Simulation summary

## Mg3Ni9C2P (P-3m1)
r2SCAN results
absorption of a small sphere in water (400 to 700 nm): 23 μm²/μm³
absorption of a small sphere in water (700 to 1350 nm): 6.2 μm²/μm³

## Sr3Ag2Al4 (C2/m)
r2SCAN results
absorption of a small sphere in water (400 to 700 nm): 24 μm²/μm³
absorption of a small sphere in water (700 to 1350 nm): 6.1 μm²/μm³

## Sb$_4$Te$_3$ (R$\bar{3}$m)
r2SCAN+rVV10 results
absorption of a small sphere in water (400 to 700 nm): 7.0 μm²/μm³
absorption of a small sphere in water (700 to 1350 nm): 1.8 μm²/μm³

## TaZnGa (Amm2)
r2SCAN results
absorption of a small sphere in water (400 to 700 nm): 12 μm²/μm³
absorption of a small sphere in water (700 to 1350 nm): 4.1 μm²/μm³

## ScZr$_5$P$_6$ (C2/m)
r2SCAN results
absorption of a small sphere in water (400 to 700 nm): 18 μm²/μm³
absorption of a small sphere in water (700 to 1350 nm): 11 μm²/μm³

## ScRhAu2 (I-4m2)
r2SCAN results
absorption of a small sphere in water (400 to 700 nm): 12 μm²/μm³
absorption of a small sphere in water (700 to 1350 nm): 3.4 μm²/μm³

## Ta6RhIr (Pm-3)
r2SCAN results
absorption of a small sphere in water (400 to 700 nm): 8.8 μm²/μm³
absorption of a small sphere in water (700 to 1350 nm): 3.2 μm²/μm³

## SrCuAl (P4/nmm)
r2SCAN results
absorption of a small sphere in water (400 to 700 nm): 32 μm²/μm³
absorption of a small sphere in water (700 to 1350 nm): 5.8 μm²/μm³

## Ni6Al2B (Fm-3m)
r2SCAN results
absorption of a small sphere in water (400 to 700 nm): 23 μm²/μm³
absorption of a small sphere in water (700 to 1350 nm): 3.9 μm²/μm³

## IrPdGe2 (Pmc21)
r2SCAN results
absorption of a small sphere in water (400 to 700 nm): 11 μm²/μm³
absorption of a small sphere in water (700 to 1350 nm): 4.0 μm²/μm³

## Ti8C2N3 (C2/m)
r2SCAN results
absorption of a small sphere in water (400 to 700 nm): 16 μm²/μm³
absorption of a small sphere in water (700 to 1350 nm): 5.4 μm²/μm³

## TiNbPd (P4/nmm)
r2SCAN results
absorption of a small sphere in water (400 to 700 nm): 12 μm²/μm³
absorption of a small sphere in water (700 to 1350 nm): 3.8 μm²/μm³

## Ca$_2$Ag$_3$Zn (Cm)
r2SCAN results
absorption of a small sphere in water (400 to 700 nm): 28 μm²/μm³
absorption of a small sphere in water (700 to 1350 nm): 4.8 μm²/μm³

## Y$_2$ZrN$_3$ (I4/mmm)
r2SCAN results
absorption of a small sphere in water (400 to 700 nm): 8.3 μm²/μm³
absorption of a small sphere in water (700 to 1350 nm): 35 μm²/μm³

## PdCuAl$_2$ (P4/mmm)
r2SCAN results
absorption of a small sphere in water (400 to 700 nm): 15 μm²/μm³
absorption of a small sphere in water (700 to 1350 nm): 7.9 μm²/μm³

## CaMnNiAs$_2$ (I$\bar{4}$m2)
r2SCAN results
absorption of a small sphere in water (400 to 700 nm): 18 μm²/μm³
absorption of a small sphere in water (700 to 1350 nm): 8.4 μm²/μm³